barium aluminum niobium oxide (BaAlNbO$_{5}$) (C2/c), oxygen interstitial ($\mathrm{O_{i}}$) by r2SCAN with HSE06 band edges (remark: further charges may be stable) => transition level above valence band (+2/+1) 0.82 eV, transition level below conduction band (+2/+1) 3.66 eV, transition level above valence band (+1/0) 1.20 eV, transition level below conduction band (+1/0) 3.28 eV, transition level above valence band (0/-2) 2.73 eV, transition level below conduction band (0/-2) 1.75 eV
ordered Hg$_{0.25}$Zn$_{0.75}$Se (Pmn2$_{1}$), substitutional cadmium impurity at the mercury site (CdHg), sublattice concentration 1/4 by r2SCAN => calculated widest gap near the Fermi level 1.224 eV, calculated gap between filled and empty levels 1.224 eV
PF$_{3}$ (Ama2) by r2SCAN+D3(BJ) => density 2.119 g/cm³, mean distance to the nearest neighbour 1.580 Å, shortest distance from P to its first shell of neighbours 1.580 Å, longest distance from P to its first shell of neighbours 1.583 Å
hexagonal Na$_{3}$P(0001) on rhombohedral ZnTiO$_{3}$(0001) by r2SCAN+rVV10 => work of separation 2.09 J/m², shortest distance across 2.29 Å, interface dipole -1.94 eV
yttrium copper gallium silicide (Y$_{2}$Cu$_{4}$Ga$_{3}$Si) (P$\bar{4}$m2) by r2SCAN => formation energy -0.48 eV/atom
Y$_{2}$CoNiSn$_{4}$ intermetallic (Pm), 119Sn Mössbauer spectrum by r2SCAN => mean isomer shift against CaSnO3 or SnO2 1.79 mm/s
hafnium nickel germanide (Hf$_{2}$NiGe) (P2$_{1}$/m) by r2SCAN (remark: metallic, and in good metals electrons carry most of the heat) => bulk over shear modulus 1.95, longitudinal sound speed 4.69 km/s, transverse sound speed 2.58 km/s, mean sound speed 2.88 km/s, Debye temperature 331 K, minimum lattice thermal conductivity 0.82 W/(m K)
Zn$_{4}$B$_{6}$O$_{12}$Te (110) surface (I$\bar{4}$3m), a half layer of B termination above 2 O, from the bulk band edges by HSE06 => surface electron affinity 1.86 eV
lanthanum tungsten nitride (La$_{2}$WN$_{4}$) (Fddd), electrons by r2SCAN + spin-orbit coupling => highest power factor over relaxation time (300 K) 3.1 ×10¹⁰ W/(m K² s), highest power factor over relaxation time (600 K) 8.4 ×10¹⁰ W/(m K² s), highest power factor over relaxation time (900 K) 15 ×10¹⁰ W/(m K² s)
As$_{4}$S$_{4}$ (C2/c), substitutional phosphorus impurity at the sulfur site (PS) by r2SCAN+rVV10, against HSE06's band edges => defect's deepest level, from the nearer band edge 1.05 eV, defect's donor level, below the conduction-band bottom 1.84 eV, defect's acceptor level, above the valence-band top 1.05 eV, defect's classical barrier to capture 0.61 eV, peak energy of the acceptor's emission 0.95 eV
hexagonal close-packed Zr (21$\bar{3}$0) surface by r2SCAN+rVV10 => surface energy 2.02 J/m2 [experiment: Zr (α (hcp), P63/mmc): mean surface energy 1.9 J/m²]
bismuth antimonide (Bi$_{9}$Sb) (Cm) by r2SCAN+rVV10 => electrons per atom (filled shells, Sb 5p) 3.3, band centre from the Fermi level (filled shells, Sb 5p) -2.75 eV
Bi$_{4}$GeS$_{7}$ (Cm) by r2SCAN+rVV10 => nearest neighbours (Ge–S) 2.55 Å, nearest neighbours (Bi–S) 2.68 Å
NaCa$_{4}$B$_{3}$O$_{9}$ (Ama2), holes by HSE06 + spin-orbit coupling (remark: The holes are so heavy that they may hop rather than move in bands, which the calculation assumes) => highest power factor over relaxation time (300 K) 6.5 ×10¹⁰ W/(m K² s), highest power factor over relaxation time (600 K) 5.1 ×10¹⁰ W/(m K² s), highest power factor over relaxation time (900 K) 4.1 ×10¹⁰ W/(m K² s)
UCs$_{2}$I$_{2}$Br$_{4}$ (I4/mmm) by r2SCAN+U shifted to the HSE06 gap => refractive index at long wavelengths 1.81, electronic permittivity 3.27, refractive index at 589 nm 1.86, birefringence at long wavelengths 0.023, birefringence at 589 nm 0.028, Abbe number 22
MgCu$_{2}$SiSe$_{4}$ (001) surface (I$\bar{4}$2m), a half layer of Cu termination above 2 Se, from the bulk band edges by HSE06 => surface ionization energy 5.42 eV
francium copper bromide (FrCuBr$_{3}$) (I4/mmm) by r2SCAN+rVV10 shifted to the HSE06 gap => calculated onset above band gap 0.04 eV, onset of direct absorption at 10 per μm 0.50 eV, efficiency of an ideal solar cell 0.5 μm thick by direct absorption 12.3 %
iron titanium oxide (Fe$_{2}$TiO$_{4}$) (C2/c) by r2SCAN+U => nearest neighbours (Ti–O) 1.88 Å, nearest neighbours (Fe–O) 2.00 Å
C$_{15}$H$_{11}$BrO$_{3}$S (P$\bar{1}$) by r2SCAN+rVV10 => hole mass (at 4° from c) 8.2 m_e, hole mass (at 6° from the normal to the bc plane) 37 m_e
zinc bromide (ZnBr$_{2}$) (P$\bar{3}$m1) by BEEF-vdW => lowest optical phonon at the zone centre (negative if imaginary) 60.44 cm⁻¹
TiVMnFe intermetallic (P4mm) by r2SCAN => resistivity times mean free path along worst axis 11.1 ×10⁻¹⁶ Ω m², spin polarisation of current 24 %
RbBSe$_{3}$ (P2$_{1}$/c), substitutional phosphorus impurity at the selenium site (PSe), Wyckoff site 4e at 0.44, 0.68, 0.68, growth conditions giving the lowest defect formation energy by r2SCAN+rVV10 with HSE06 band edges => formation energy with Fermi level at valence band top (charge +1) 0.83 eV, formation energy with Fermi level at valence band top (charge 0) 1.37 eV, formation energy with Fermi level at valence band top (charge -1) 2.23 eV
BiInMnZr$_{3}$Hf$_{3}$ (P3), (2,2) superlattice by LDA (remark: doubtful: it includes the strain energy of another functional's geometry) => formation energy -0.22 eV/atom
Mo3VGaS8 (R3m) by r2SCAN => effective density of valence states at 300 K 3.9e+20 per cm³, distance to the next valence band of its spin 1.00 eV, distance to the valence top of the other spin 0.40 eV
thallium tin vanadium bromide (TlSnVBr$_{6}$) (P312) by r2SCAN+U+rVV10 => sizes of spin moments (with spin-orbit coupling, Sn) 0.16 μB, sizes of spin moments (with spin-orbit coupling, V) 2.39 μB
La2AuSi (Amm2) by r2SCAN => elastic constant (C11) 93.9 GPa, elastic constant (C12) 55.4 GPa, elastic constant (C13) 38.9 GPa, elastic constant (C22) 106 GPa, elastic constant (C23) 50.5 GPa, elastic constant (C33) 94.8 GPa
sodium calcium iridium hydride (NaCaIrH$_{6}$) (P4/nmm), +1.6% (001) biaxial strain by HSE06+BSE => refractive index at 589 nm with excitons 2.120
ytterbium ruthenium boride (YbRu$_{3}$B$_{2}$) (P6/mmm), (11$\bar{2}$0) face, a half layer of Ru termination above YbRuB$_{2}$ by r2SCAN => work function 3.93 eV
barium strontium indium arsenide (Ba$_{2}$SrIn$_{2}$As$_{4}$) (C2/m) by HSE06 + spin-orbit coupling => undoped Seebeck coefficient (600 K) -262 μV/K, undoped Seebeck coefficient (900 K) -190 μV/K
W3SeS (Cmcm) by PET-OMAD-S (machine-learned potential) (remark: doubtful: it includes the strain energy of another functional's geometry) => formation energy -0.03 eV/atom
ZnS$_{2}$O$_{6}$F$_{2}$ (P$\bar{3}$) by r2SCAN+rVV10 => mean on site force constant (Zn) 142 N/m, mean on site force constant (S) 1311 N/m, mean on site force constant (O) 411 N/m, mean on site force constant (F) 227 N/m
Nb$_{4}$W$_{3}$Mn intermetallic (P4/mmm) by r2SCAN => mean Bader basin volume (Nb) 14.8 Å³, mean Bader basin volume (W) 19.3 Å³, mean Bader basin volume (Mn) 15.0 Å³